Computed values

MACE-MPA-0 (machine-learned potential) predicts that double perovskite O6SbSr2Y has a cell volume (Z = 2) of 289.6 Å³.
LDA gives cubic gold(I) bromide (AuBr) (Fm-3m, No. 225) a cell volume (8 atoms) of 173.3 Å³ and a volume per atom of 21.67 Å³.